DFT results

Calculations on BaRhAl₄Si₂ (P4/mmm) with r2SCAN yield a unit-cell volume of 152.6 Å³, a number of atoms in the cell of 8 and a volume per atom of 19.07 Å³.
With vdW-DF3-opt2, we obtain for ErPdSb (F-43m) a unit-cell volume of 275.5 Å³ and a number of atoms in the cell of 12.
With r2SCAN, we obtain for CsTaO₃ (Fd3̄m) a unit-cell volume (80 atoms) of 1278 Å³.
Calculations on ScTi₃O₆ (Cmmm) with r2SCAN+U yield a unit-cell volume (40 atoms) of 460.8 Å³ and a volume per atom of 11.52 Å³.